- SrMgFe(PO4)2 (P-1): r2SCAN+U shifted to the HSE06 gap n∞ 1.69, high-frequency dielectric constant ε∞ 2.84, real part of the complex refractive index at 589 nm 1.70, long-wavelength birefringence 0.020, birefringence at 589 nm 0.021, constringence 62
- W5Sb4 (I4/m): DFT-r2SCAN interband ε2 at 0.5 eV 42, interband ε2 at 0.75 eV 48, interband ε2 at 1 eV 26, interband ε2 at 1.25 eV 21, interband ε2 at 1.5 eV 24, interband ε2 at 2 eV 15